RPBE run on intermetallic In5Bi3 [I4/mcm, No. 140] (remark: +0.42 eV on another face) finished: adsorption energy of COOH by RPBE = 0.16 eV